AlNi$_{6}$Zn (P$\bar{6}$m2) by r2SCAN+SOC -> magnetic polarization J (spin only) 0.33 T
SSeW (P$\bar{3}$m1) by r2SCAN+rVV10 -> elastic constant C$_{11}$ 230 GPa, elastic constant C$_{12}$ 50.0 GPa, elastic constant C$_{13}$ 10.7 GPa, elastic constant C$_{33}$ 49.5 GPa, elastic constant C$_{44}$ 16.1 GPa, elastic constant C$_{14}$ 0.0 GPa
Ga$_{4}$O$_{8}$Sn (C2/m), temp. 600 K by r²SCAN -> lattice thermal conductivity (k$_{L}$) 6.4 W m-1 K-1, isotopically pure lattice thermal conductivity 6.5 W m-1 K-1, lattice thermal conductivity at a grain size of 100 nm 4.7 W m-1 K-1, lattice thermal diffusivity (D$_{lat}$) 2.0 mm²/s, C$_{V}$ 3.28 MJ/(m³ K), heat-capacity-weighted anharmonic linewidth (% of frequency) 3.0
CoAg4Cu3 (P3m1), -0.75% biaxial strain in the (10-10) plane by GGA-PBEsol -> computed band gap E$_{g}$ 0.00 eV
Bi₂KRb₂ (C2/c) by r2SCAN+rVV10 -> hull distance 44 meV/atom, cohesive energy 1.99 eV per atom, mass per unit volume 4.75 g/cm3, formation energy per atom including spin-orbit coupling -0.501 eV per atom
AuHfMgPd (F$\bar{4}$3m) by r²SCAN -> E$_{form}$ -0.65 eV per atom
SrPt3Ga4 (P4/mmm) by r²SCAN -> optical reflectivity R at 450 nm 51 %, optical reflectivity R at 550 nm 63 %, optical reflectivity R at 633 nm 71 %, optical reflectivity R at 650 nm 73 %
Ga$_{4}$Ir$_{3}$La$_{2}$Ru (P$\bar{4}$m2) by r²SCAN -> density of states at the Fermi level with spin-orbit coupling 0.55 per eV per atom